| compound | symmetry | theory | remark | result |
|---|---|---|---|---|
| ordered PbGe1.5Si3.5 | Cm, No. 8 | DFT-r2SCAN | - | volume of the conventional unit cell 558.4 Å³; number of atoms in the cell 24 |
| TlAsSe2 | P21/c, No. 14 | DFT-HSE06 | it relaxed far from the starting structure | volume of the conventional unit cell (Z = 16) 1974 Å³; volume per atom 30.85 Å³ |
| SnGeSi8 | Imm2, No. 44 | SCAN+rVV10 | - | volume of the conventional unit cell 427.3 Å³; number of formula units Z 2; volume per atom 21.37 Å³ |
| ordered Hg0.75Zn0.25Se0.25Te0.75 | Pm, No. 6 | DFT-r2SCAN | - | volume of the conventional unit cell (8 atoms) 257.3 Å³ |